Computed values

MnNbWO6 [No. 102] was studied in GGA-PBE, where its mass density equals 6.90 g/cm3 and its cohesive energy equals 6.35 eV per atom.
SiSn [No. 187] was studied in WC (remark: doubtful: the gap is so narrow that the bands may be crossed or inverted), where its theoretical minimum vertical band gap equals 0.090 eV.
KAg2As [No. 129] was studied in r2SCAN, of the electrons alone, where its refr. index equals 2.832.
Within r2SCAN+rVV10, V2O2F [No. 12] is found to have a magnetic energy difference ΔE = E_other − E_FM (lowest-energy other order) of -137 meV per magnetic atom.
CsFeO2 [No. 122] was studied in r2SCAN+U, where its mean atomic volume equals 18.5 Å³ per atom.
cubic perovskite BaNbO3 [No. 221] was studied in PBEsol with the coupling to phonons, where its Sommerfeld coefficient equals 3.34 mJ/(mol K²).
Within GGA-PBE, CaHgSn [P63mc] is found to have a heat of formation of -0.53 eV per atom.
Within r2SCAN meta-GGA, Na3Dy2(BO3)3 [Amm2] (remark: 4f moments left out) is found to have a total magnetic moment per atom of 0.00 μB per atom.
Cu7Mn3O10 [No. 12] was studied in r2SCAN meta-GGA, where its mean atomic volume equals 13.7 Å³ per atom.
hydrogen fluoride (HF) [No. 36] was studied in r2SCAN meta-GGA, where its mass density equals 1.90 g/cm3 and its cohesive energy equals 3.25 eV per atom. Experimentally, it has a density of 1.66 g/cm³ (solid, 176 K).
La2GaMoO6 [No. 14] was studied in r2SCAN meta-GGA, where its mean atomic volume equals 12.6 Å³ per atom.
tantalum(IV) telluride (TaTe2) [No. 11] was studied in r2SCAN+rVV10, where its heat of formation equals -0.39 eV per atom.
Cs4HfS4 [No. 114] was studied in GGA-PBE, where its total magnetic moment per atom equals 0.00 μB per atom.
PbSi2C3 [No. 186] was studied in HSE06@PBE, where its theoretical minimum vertical band gap equals 2.032 eV.
CaIr2 [No. 227] (cell parameters taken from SrIr2) was studied in DFT-LDA, where its electronic density of states near the Fermi level (within about 0.2 eV) equals 0.998 states/eV per atom.
half-Heusler MgCuSb [No. 216] was studied in r2SCAN meta-GGA, where its flat-surface solar absorptance equals 57 %, its −Re(ε)/Im(ε) at a wavelength of 555 nm equals 0.00, its reflectance R at λ = 555 nm equals 47 %, its luminous transmittance in daylight (10 nm film) equals 24 %, its reflectivity difference ΔR between polarisations at λ = 555 nm equals 0 points and its plasma frequency anisotropy ω_p,mid/ω_p,max along the principal axes equals 1.